## orthorhombic SRO327 (space group Ccce)
DFT-r2SCAN results
volume of the unit cell: 629.8 Å³
number of formula units Z: 4

## tetragonal SrNiSn3 (space group I4mm)
DFT-r2SCAN results
unit-cell volume (Z = 2): 245.9 Å³

## α-hafnium nitride bromide
r2SCAN+rVV10 results
unit cell volume (6 atoms): 126.0 Å³
volume per atom: 21.00 Å³

## monoclinic YHSe2 (space group P21/m)
PET-OMAD-S+D3(BJ) (machine-learned potential) results
unit-cell volume: 174.6 Å³
number of atoms in the cell: 8
volume per atom: 21.82 Å³

## BaAl2TeI6 (space group P1)
r2SCAN+rVV10 results
unit cell volume (10 atoms): 466.9 Å³

## hexagonal lithium molybdenum selenide (space group P63/m)
DFT-r2SCAN results
cell volume: 312.6 Å³
number of formula units Z: 2

## cubic TiCo2Mn (space group Fm-3m)
DFT-PBE results
conventional cell volume: 199.2 Å³
number of atoms in the cell: 16
volume per atom: 12.45 Å³

## trigonal Co2In3 (space group P-3m1)
WC results
cell volume (Z = 1): 87.14 Å³

## Na4H2O2BrCl (space group Pm)
PBEsol+D3 results
volume of the unit cell (10 atoms): 153.0 Å³

## cubic InZn2Sn (space group Fm-3m)
DFT-HSE06 results
cell volume (Z = 4): 348.0 Å³
volume per atom: 21.75 Å³

## tetragonal HfZrGe2O8 (space group I-4m2)
SevenNet-0 (machine-learned potential) results
conventional cell volume: 289.1 Å³
number of atoms in the cell: 24
volume per atom: 12.04 Å³

## HgN4H8Cl2 (space group C2/m)
DFT-HSE06 results
unit-cell volume (Z = 2): 327.3 Å³
volume per atom: 10.91 Å³

## CaMg2TeO6 (space group P-1)
DFT-r2SCAN results
cell volume V: 243.0 Å³
number of atoms in the cell: 20
volume per atom: 12.15 Å³

## CuZn3O4 (space group Cm)
DFT-r2SCAN results
volume of the unit cell (Z = 2): 188.3 Å³
volume per atom: 11.77 Å³

## monoclinic Eu2Y2Se5 (space group C2/m)
DFT-r2SCAN results
unit-cell volume (Z = 6): 1562 Å³

## C4H7BrINTe2 (space group Cc)
DFT-r2SCAN results
unit cell volume: 1072 Å³
number of formula units Z: 4
volume per atom: 16.76 Å³